Calculated properties

1. GaAg2Co2Sb (P-6m2): PBEsol volume of the conventional unit cell (6 atoms) 88.17 Å³, volume per atom 14.69 Å³
2. WYO4 (Cmmm): HSE06 volume of the conventional unit cell (Z = 2) 154.7 Å³
3. zinc blende copper(I) iodide: PET-OMat (a learned potential that was trained on PBE), at its own relaxed structure and not DFT's volume of the conventional unit cell 222.8 Å³, number of formula units Z 4
4. HfVO4 (P-4m2): MACE-MPA-0+D3(BJ) (machine-learned potential) volume of the conventional unit cell 61.71 Å³, number of atoms in the cell 6
5. FeMoGe (P-62m): PBEsol (remark: not the ground state) volume of the conventional unit cell (9 atoms) 119.9 Å³
6. Au2GeSe3 (Cc): PET-OMAD-S (machine-learned potential) volume of the conventional unit cell (24 atoms) 568.7 Å³
7. MoCa3O6 (C2/m): r2SCAN volume of the conventional unit cell 262.3 Å³, number of atoms in the cell 20, volume per atom 13.11 Å³
8. Ir3ReLu2 (P63/mmc): r2SCAN volume of the conventional unit cell 208.8 Å³, number of formula units Z 2, volume per atom 17.40 Å³
9. MnNaB2O5 (P-1): r2SCAN+U volume of the conventional unit cell 203.4 Å³, number of formula units Z 2
10. Mg2SiGeO6 (R3): PBE volume of the conventional unit cell (hexagonal axes) 286.5 Å³, number of formula units Z 3
11. V3BaNS4 (Pmmn): HSE06 volume of the conventional unit cell 340.7 Å³, number of atoms in the cell 18
12. gallium arsenide (GaAs): PBE+D3(BJ) volume of the conventional unit cell 185.4 Å³, number of atoms in the cell 8, volume per atom 23.17 Å³